Calculations on Ba2SnTaO6 in I4/m with DFT (r2SCAN) yield a ρ of 7.46 g/cm^3.
Calculations on rock-salt caesium fluoride (uniaxial ε_[001] = +1.6%, ε⊥ = 0) with DFT-PBEsol yield an electron band mass of 0.41 m_0.
Calculations on Pt2NiAl in Cmmm with DFT (r2SCAN) yield a perceptual lightness L* of 81, a color coordinate a* of -1, a yellowness (b*) of 4 and a chroma C* of 4.
Calculations on ikunolite (Bi4S3) in R-3m with r²SCAN+D4 yield a net magnetic moment μ of 0.00 Bohr magnetons per atom.
With r²SCAN+rVV10, we obtain for the half-Heusler HoAuSn(100)/cubic PbS(100) interface a separation work of 0.79 J m⁻² and a d_min (film–substrate) of 2.60 Å.
Calculations on Sr2InBiP in P21/m with r²SCAN+rVV10 yield a shortest In–P bond length of 2.50 Å, a shortest Sr–P bond length of 2.94 Å and a shortest In–Bi bond length of 2.95 Å.
Calculations on BiPaCl2F6 in Pmmn with r²SCAN+rVV10 yield a Bi 6s PDOS per atom integrated over occupied states of 1.9, a Bi 6s-band center vs. VBM (occupied states) of -8.29 eV, a Bi 6p PDOS per atom integrated over occupied states of 1.3, a Bi 6p-band center vs. VBM (occupied states) of -2.96 eV, a Pa 6d PDOS per atom integrated over occupied states of 1.3 and a Pa 6d-band center vs. VBM (occupied states) of -4.53 eV.
With r²SCAN+rVV10, we obtain for Ba6Bi3O2 in I4/mmm a bulk elastic modulus of 34 GPa.
Calculations on Sc3GeS2 in Immm with DFT (r2SCAN) yield an ω_max of 296 cm^-1, a phonon band center of 214 cm^-1, a Debye temperature θD from the average phonon frequency of 411 K, a width of the largest phonon bandgap of 0 cm^-1, a vibrational zero-point energy of 39.8 meV atom⁻¹ and an isochoric specific heat capacity (298 K) of 0.501 J g⁻¹ K⁻¹.
Calculations on SrY2Te4 in Pnma with r²SCAN+rVV10 yield an electron band mass of 0.48 m_0.
With r²SCAN+U and PBEsol+U, we obtain for pentavanadium octasulfide in C2/m a strongest IR peak position of 292 cm^-1, a highest infrared intensity among the vibrational modes of 900 km/mol, a combined IR intensity of all vibrational modes of 3786 km/mol and a max. polar LO freq. of 420 cm^-1.
With r²SCAN+U, we obtain for Ba5Y8Mn4O21 in I4/m an rms atomic displacement of barium per Cartesian direction at 0 K of 0.038 Å, an rms atomic displacement of yttrium per Cartesian direction at 0 K of 0.034 Å, an rms atomic displacement of manganese per Cartesian direction at 0 K of 0.041 Å and an rms atomic displacement of oxygen per Cartesian direction at 0 K of 0.060 Å.